[DFT-r2SCAN] Zr6CN5 (C2/m): CIELAB lightness L* = 94, a* value = -12, CIELAB b* (+ yellow, − blue) = 42, CIELAB chroma = 44
[DFT-r2SCAN] tetragonal MnCuAs (P4/nmm): CIELAB lightness L* = 78, a* value = 0.00, CIELAB b* (+ yellow, − blue) = 3, CIELAB chroma = 3
[DFT-r2SCAN] Ba2Ni5Zn12 (R-3m): CIELAB lightness L* = 78, a* value = 1, CIELAB b* (+ yellow, − blue) = 1, CIELAB chroma = 1
[DFT-r2SCAN] Sr2Ag3AlGe4 (P-4m2): CIELAB lightness L* = 72, a* value = 4, CIELAB b* (+ yellow, − blue) = -5, CIELAB chroma = 7
[DFT-r2SCAN] Co2Ni9Ga (P4/mmm): CIELAB lightness L* = 85, a* value = 0.00, CIELAB b* (+ yellow, − blue) = 1, CIELAB chroma = 1
[DFT-r2SCAN] SrAu4Ga4 (P42/nmc): CIELAB lightness L* = 86, a* value = 0.00, CIELAB b* (+ yellow, − blue) = 2, CIELAB chroma = 2
[DFT-r2SCAN] VRh2Pd (P4/mmm): CIELAB lightness L* = 88, a* value = -1, CIELAB b* (+ yellow, − blue) = 0.00, CIELAB chroma = 1
[DFT-r2SCAN] YHf2N3 (P-3m1): CIELAB lightness L* = 94, a* value = -10, CIELAB b* (+ yellow, − blue) = 34, CIELAB chroma = 35
[DFT-r2SCAN] RhAuZn2 (I4/mmm): CIELAB lightness L* = 77, a* value = 3, CIELAB b* (+ yellow, − blue) = 8, CIELAB chroma = 9
[r2SCAN+rVV10] Ca2ZnSb (Amm2): CIELAB lightness L* = 73, a* value = -3, CIELAB b* (+ yellow, − blue) = 12, CIELAB chroma = 12
[DFT-r2SCAN] Ba2PdAu (P4/mmm): CIELAB lightness L* = 74, a* value = 0.00, CIELAB b* (+ yellow, − blue) = -2, CIELAB chroma = 2
[DFT-r2SCAN] YPt2In7 (I4/mmm): CIELAB lightness L* = 83, a* value = 1, CIELAB b* (+ yellow, − blue) = -4, CIELAB chroma = 4